First-principles data

Calculations on InO₆PdTe (space group P4₂nm) with r2SCAN (remark: has imaginary modes; may be too low, without LO-TO splitting) yield a max. phonon frequency of 739 cm-1.

Calculations on α-ferrous sulfate with r2SCAN+U yield a max. phonon frequency of 1237 cm-1, a highest LO phonon frequency at Γ of 1236 cm-1, a first moment of the normalized phonon density of states of 494 cm-1, a Debye temperature from the mean phonon frequency of 948 K, a largest phonon band gap of 292 cm-1 and a zero-point energy (ZPE) of 91.9 meV/atom.

With r2SCAN+U+rVV10, we obtain for MoF5 (space group Pbcm) a max. phonon frequency of 792 cm-1, a highest LO phonon frequency at Γ of 792 cm-1, a first moment of the normalized phonon density of states of 307 cm-1, a Debye temperature from the mean phonon frequency of 589 K, a largest phonon band gap of 135 cm-1 and a zero-point energy (ZPE) of 57.1 meV/atom.

Calculations on AsAu₃S₃ (space group R3c) with r2SCAN yield a max. phonon frequency of 372 cm-1, a first moment of the normalized phonon density of states of 176 cm-1, a Debye temperature from the mean phonon frequency of 338 K, a largest phonon band gap of 99 cm-1, a zero-point energy (ZPE) of 32.8 meV/atom and a specific heat cv at 298 K of 0.210 J/g·K.